formula; symmetry; case; functional; result
Sr2Ag5Zn4; Fmmm; -; DFT-r2SCAN; "nearest neighbours (Ag–Zn) 2.59 Å; nearest neighbours (Sr–Zn) 3.32 Å"
palmierite-type barium orthovanadate; -; C substitutional on O, Wyck. 6c, x/a = 0, y/b = 0, z/c = 0.33; DFT-HSE06; "transition level above valence band (+4/+3) 1.60 eV; transition level below conduction band (+4/+3) 3.79 eV; transition level above valence band (+1/0) 3.55 eV; transition level below conduction band (+1/0) 1.84 eV; transition level above valence band (0/-1) 3.63 eV; transition level below conduction band (0/-1) 1.75 eV"